Calculated properties

* Hf3Pd4Si4 in Immm: PET-OMat-S (machine-learned potential) shear modulus (Hill average) 78.21 GPa, Young's modulus (Hill average) 202.8 GPa, Poisson's ratio (Hill average) 0.296, longitudinal speed of sound in a polycrystal 5.184 km/s, transverse speed of sound in a polycrystal 2.788 km/s, elastic Debye temperature 367.0 K
* CoPt4Ni2Cu in P4mm: PET-OMat-S (machine-learned potential) shear modulus (Hill average) 81.01 GPa, Young's modulus (Hill average) 213.7 GPa, elastic constant C11 337.8 GPa, elastic constant C12 113.9 GPa, elastic constant C13 156.5 GPa, elastic constant C33 245.8 GPa